DFT results

[r2SCAN+U] Rb4PbNp3O12 (Im-3m): total magnetic moment = 0.00 μB per formula unit
[M08-HX] trigonal RbMgCrI6 (P312) (remark: another spin order may be lower): total magnetic moment = 3.00 μB per formula unit
[HISS] tetragonal AlPtNi12Cu2 (I4/mmm) (remark: another spin order may be lower): total magnetic moment = 10.78 μB per formula unit
[r2SCAN+U+rVV10] orthorhombic K5TiCl8 (Cmmm): total magnetic moment = 1.00 μB per formula unit
[r2SCAN+U] tetragonal Fe2O3 (iron sesquioxide) (I4_1/amd): total magnetic moment = 0.00 μB per formula unit
[MGGAC] tetragonal Fe4STe3 (P4mm) (remark: other calculations of this phase find no net moment): total magnetic moment = 10.04 μB per formula unit
[DFT-LDA] monoclinic Cr3AgS8 (C2/m) (remark: another spin order may be lower): total magnetic moment = 2.84 μB per formula unit
[HSEsol] monoclinic TlGa3Al4I16 (P2): total magnetic moment = 0.00 μB per formula unit
[r2SCAN+rVV10] Cs2CuCl4 (Pnma): total magnetic moment = 0.50 μB per formula unit
[r2SCAN meta-GGA] triclinic Mg4Ni6SbO12 (P1): total magnetic moment = 0.09 μB per formula unit
[r2SCAN meta-GGA] tetragonal LaAgBi2 (P4/nmm): total magnetic moment = 0.00 μB per formula unit
[DFT (PBEsol)] orthorhombic Hf3BN2 (Cmcm): total magnetic moment = 0.00 μB per formula unit
[HSE06 hybrid DFT] beta-MoSi2 (P6222): total magnetic moment = 0.00 μB per formula unit
[r2SCAN meta-GGA] tetragonal NaCu2SbS4 (I-42m): total magnetic moment = 0.00 μB per formula unit
[MS2] orthorhombic YCu2 (Imma): total magnetic moment = 0.00 μB per formula unit
[DFT-LDA] spinel Co2AlO4 (remark: another spin order may be lower): total magnetic moment = 6.93 μB per formula unit
[PBE0] ZnPtF6 (R-3): total magnetic moment = 0.00 μB per formula unit
[LDA+U] orthorhombic InCr3O4Cl4 (Pmm2) (remark: another spin order may be lower): total magnetic moment = 9.0 μB per formula unit
[DFT-LDA] cubic ZnCoAl4O8 (F-43m) (remark: other calculations of this phase find no net moment): total magnetic moment = 3.00 μB per formula unit
[r2SCAN meta-GGA] orthorhombic Be7Se2I10 (C222): total magnetic moment = 0.00 μB per formula unit
[r2SCAN+rVV10] triclinic Bi2RuO5 (P-1): total magnetic moment = 0.00 μB per formula unit
[r2SCAN meta-GGA] hexagonal YNi4Cu (P-6m2): total magnetic moment = 1.25 μB per formula unit
[r2SCAN meta-GGA] tetragonal Cd2BeO3 (P-42_1m): total magnetic moment = 0.00 μB per formula unit
[LAK] tetragonal Mn2GeSiAs4 (I-4) (remark: not the ground state): total magnetic moment = 10.00 μB per formula unit
[HSE06 hybrid DFT] tetragonal Pb3Fe2O4Cl2 (I4/mmm) (remark: another spin order may be lower): total magnetic moment = 8.00 μB per formula unit
[r2SCAN+U] trigonal CeNiPuO6 (P-31c): total magnetic moment = 0.00 μB per formula unit
[r2SCAN+U] Lu2NiFeO6 (P21/c) (remark: the magnetic order is undecided): total magnetic moment = 6.0 μB per formula unit
[DFT-LDA] cubic V3InN4 (Pm-3m) (remark: not the ground state): total magnetic moment = 0.02 μB per formula unit
[r2SCAN meta-GGA] orthorhombic MoAlSi (Fdd2): total magnetic moment = 0.00 μB per formula unit
[r2SCAN+rVV10] orthorhombic Ba3Pb2O3 (Cmcm): total magnetic moment = 0.00 μB per formula unit
[r2SCAN meta-GGA] B2 PdAl (Pm-3m): total magnetic moment = 0.00 μB per formula unit
[PBEsol+SOC] Mg2EuAs2 (P-3m1): total magnetic moment = 6.9 μB per formula unit